crystal & space group & method & remark & result \\
\hline
Rb$_{3}$Sr(PO$_{4}$)$_{2}$ & C2/m, no. 12 & r2SCAN & - & unit-cell volume (Z = 2) 473.8 Å³ \\
Sc$_{2}$ZrC$_{2}$Bi$_{2}$ & R3m, no. 160 & r2SCAN+D4 & - & unit cell volume (hexagonal axes, 21 atoms) 422.3 Å³ \\
Ba$_{3}$CaRu$_{2}$S$_{9}$ & P$\bar{3}$m1, no. 164 & OFR2 & - & unit cell volume (Z = 1) 341.8 Å³; volume per atom 22.79 Å³ \\
Mg3MnO4 & Cmmm & PBEsol & not the ground state & unit cell volume 155.7 Å³; number of atoms in the cell 16 \\
Y4Rh3O4(OH)2Se2S2 & P-3m1 & r2SCAN+D4 & - & cell volume 268.9 Å³; number of atoms in the cell 19; volume per atom 14.15 Å³ \\
IrZn & P$\bar{6}$m2, no. 187 & PBEsol & - & unit cell volume (2 atoms) 27.34 Å³ \\
Ga$_{3}$SbPAs & P3m1, no. 156 & PET-OMAD-S (machine-learned potential) & - & cell volume (6 atoms) 141.7 Å³ \\
CsCl-type TlBr & - & PET-OMat (a learned potential that was trained on PBE), at its own relaxed structure and not DFT's & - & volume of the unit cell 66.48 Å³; number of atoms in the cell 2; volume per atom 33.24 Å³ \\
AgTaS$_{3}$ & Cmcm, no. 63 & HSE06 & - & cell volume V 373.6 Å³; number of formula units Z 4 \\
In$_{2}$GaAs$_{3}$ & I$\bar{4}$m2, no. 119 & PBE+D3(BJ) & - & unit-cell volume (Z = 2) 318.8 Å³ \\
V6WCo & Pm-3 & r2SCAN & - & unit cell volume 106.2 Å³; number of formula units Z 1 \\
Na$_{3}$MgCo$_{2}$O$_{6}$ & C2, no. 5 & r2SCAN+U & - & cell volume 233.0 Å³; number of atoms in the cell 24; volume per atom 9.710 Å³ \\
CaTiIrO$_{6}$ & P$\bar{3}$1c, no. 163 & r2SCAN & - & conventional cell volume (18 atoms) 227.3 Å³; volume per atom 12.63 Å³ \\
Ag$_{2}$CaPbCl$_{6}$ & R3, no. 146 & PBEsol & - & cell volume (hexagonal axes, 30 atoms) 774.2 Å³ \\
Ga$_{3}$P$_{2}$As & P3m1, no. 156 & MACE-MPA-0+D3(BJ) (machine-learned potential) & - & unit-cell volume (6 atoms) 126.5 Å³ \\
CoMoSi4 & Cmmm & MACE-MPA-0 (machine-learned potential) & - & volume of the conventional unit cell 152.9 Å³; number of atoms in the cell 12; volume per atom 12.74 Å³ \\
Ba$_{3}$Os$_{2}$RuRh$_{3}$P$_{6}$ & F222, no. 22 & r2SCAN & - & unit cell volume 1202 Å³; number of formula units Z 4; volume per atom 20.03 Å³ \\
K$_{2}$OsBr$_{6}$ & C2/m, no. 12 & r2SCAN & - & cell volume (Z = 2) 561.4 Å³; volume per atom 31.19 Å³ \\
In$_{3}$GaAs$_{3}$Sb & Amm2, no. 38 & SOGGA11 & - & unit cell volume 463.2 Å³; number of atoms in the cell 16 \\
InGeO$_{3}$ & P$\bar{3}$1m, no. 162 & PBE0-1/3 & - & conventional cell volume 144.1 Å³; number of atoms in the cell 10; volume per atom 14.41 Å³ \\
L12 Fe$_{3}$Pt & Pm$\bar{3}$m, no. 221 & BEEF-vdW & - & conventional cell volume (4 atoms) 53.48 Å³ \\
BaCoMnOSe2 & P21/m & r2SCAN & - & unit cell volume (12 atoms) 277.7 Å³; volume per atom 23.14 Å³ \\
VRh$_{2}$Au$_{2}$ & I4/mmm, no. 139 & r2SCAN & - & unit-cell volume (10 atoms) 152.1 Å³; volume per atom 15.21 Å³ \\
ScCuSn & P6$_{3}$mc, no. 186 & r2SCAN & - & cell volume V (6 atoms) 114.4 Å³ \\